DFT results

Cs$_2$CdCl$_3$F (space group Immm) by r²SCAN → E$_g$ (r2SCAN, no SOC) 4.18 eV